RuCoSi2 (space group P2_1, No. 4)
functional: PBE
remark: other calculations of this phase find no net moment
total spin moment: 0.95 μB per formula unit